crystal & space group & theory & remark & result \\
\hline
WMo$_2$ & P$\bar{3}$m1 & r2SCAN & - & cell volume (3 atoms) 47.22 Å³ \\
monoclinic EuP₅O₁₄ & No. 14 & r2SCAN & - & cell volume (80 atoms) 1018 Å³ \\
L10 MnPd & - & PBEsol & not the ground state & unit cell volume 28.99 Å³; number of formula units Z 1; volume per atom 14.50 Å³ \\
C$_{20}$H$_8$S$_2$ & P2$_1$/c & PET-OMAD-S+D3(BJ) (machine-learned potential) & - & unit-cell volume 600.2 Å³; number of atoms in the cell 60 \\
AlSc$_2$Zr & P4/mmm & WC & - & unit cell volume (4 atoms) 83.83 Å³ \\
AlBN$_2$ & P$\bar{4}$m2 & r2SCAN & - & unit cell volume (4 atoms) 32.25 Å³ \\
SrAuAs & P$\bar{6}$m2 & optB88-vdW & - & unit cell volume (Z = 3) 230.1 Å³ \\
Nb$_2$WMo$_2$ & R$\bar{3}$m & PET-MAD-S 1.6 (machine-learned potential) & - & unit cell volume (hexagonal axes, 15 atoms) 250.8 Å³ \\
CrCd$_3$Al$_{28}$Sb$_{32}$ & P$\bar{4}$3m & r2SCAN+rVV10 & - & volume of the conventional unit cell (Z = 1) 1891 Å³ \\
Cu$_3$NbO$_4$ & I$\bar{4}$2m & HSE06 & - & unit cell volume (Z = 2) 204.3 Å³ \\
KSrGeO$_3$F & P$\bar{6}$m2 & PBEsol & - & cell volume (7 atoms) 132.1 Å³; volume per atom 18.87 Å³ \\
InGaSbAs & Pm & PBEsol & - & volume of the unit cell 341.0 Å³; number of formula units Z 3 \\
InGaSe$_2$ & Pmm2 & HSE06+D3 & - & unit cell volume 443.2 Å³; number of formula units Z 4 \\
Bi$_2$AsTe & R$\bar{3}$m & TM & - & unit cell volume (hexagonal axes) 349.6 Å³; number of formula units Z 3 \\
marcasite-type OsP2 & Pnnm & BEEF-vdW & - & unit-cell volume 89.94 Å³; number of formula units Z 2 \\
Ca2Cd5Si & P4/mmm & PBEsol & - & unit cell volume 179.2 Å³; number of atoms in the cell 8 \\
HgCd$_2$S$_3$ & Fdd2 & r2SCANh & - & unit cell volume (96 atoms) 2444 Å³ \\
Pb$_2$HfTiSe$_6$ & Pmm2 & SevenNet-0 (machine-learned potential) & - & unit cell volume 296.3 Å³; number of formula units Z 1 \\
CuPo & F$\bar{4}$3m & optB88-vdW & - & unit-cell volume 236.4 Å³; number of formula units Z 4 \\
Al$_3$PSb$_2$ & Imm2 & PET-OMat-S (machine-learned potential) & - & volume of the conventional unit cell 320.1 Å³; number of formula units Z 2; volume per atom 26.68 Å³ \\
Cs2PtTe2 & Immm & PBE & - & unit-cell volume 396.8 Å³; number of formula units Z 2 \\
B2 CsI & - & r2SCAN & - & volume of the conventional unit cell 98.22 Å³; number of formula units Z 1; volume per atom 49.11 Å³ \\
BaCa$_4$Se$_5$ & C2/m & PET-OMAD-S (machine-learned potential) & - & conventional cell volume 544.6 Å³; number of formula units Z 2; volume per atom 27.23 Å³ \\
WSb2O6 & Pc & r2SCAN & - & unit cell volume 256.9 Å³; number of atoms in the cell 18 \\
CrB-type NbB & - & r2SCAN+rVV10 & - & volume of the unit cell 90.88 Å³; number of atoms in the cell 8 \\
SrBON & P2$_1$/c & r2SCAN & - & unit cell volume (48 atoms) 613.0 Å³ \\
Ge$_7$S$_5$Se$_2$ & R$\bar{3}$m & PET-OMAD-S (machine-learned potential) & - & volume of the conventional unit cell (hexagonal axes) 827.9 Å³; number of atoms in the cell 42 \\
GaAlGe & F-43m & PBEsol & - & conventional cell volume (Z = 4) 238.4 Å³ \\
β-GaSe & P6$_3$/mmc & PET-OMAD-S+D3(BJ) (machine-learned potential) & - & unit cell volume (Z = 4) 183.5 Å³; volume per atom 22.93 Å³ \\
LiRhIn$_2$ & Fm$\bar{3}$m & vdW-DF & - & volume of the unit cell (Z = 4) 294.6 Å³ \\
Heusler TiPd$_2$Sn & - & PBEsol & - & unit-cell volume (Z = 4) 259.5 Å³ \\
Cu$_2$SiO$_3$ & P6$_3$/mmc & HSE06 & - & conventional cell volume (Z = 6) 783.0 Å³ \\